Crystal; Space group; Theory; Result
I-43d yttrium sesquicarbide (110)/Fm-3m lead telluride (110) interface; -; r²SCAN+rVV10; "shortest interatomic distance across the interface 2.54 Å; interface dipole Δ -0.864 eV"
CuAu5Ga4; C2/m; r²SCAN; "3d orbital population per Cu atom (occupied states) 9.7; normalized first moment of the occupied Cu 3d projected density of states about EF -3.68 eV; 5d orbital population per Au atom (occupied states) 9.6; normalized first moment of the occupied Au 5d projected density of states about EF -4.83 eV; 4s orbital population per Ga atom (occupied states) 1.4; normalized first moment of the occupied Ga 4s projected density of states about EF -6.34 eV"
Hf3Pb2C2; P-3m1; r²SCAN; net magnetic moment μ 0.0 μB per atom
CoGeF6; R-3; r²SCAN+U; "ratio of bulk to shear moduli (K/G) 1.04; longitudinal speed of sound 4.35 km/s; transverse elastic wave velocity vt 2.82 km/s; Debye-averaged speed of sound 3.10 km/s; Debye temp. 404 K; minimum lattice contribution to the thermal conductivity 1.1 W m⁻¹ K⁻¹"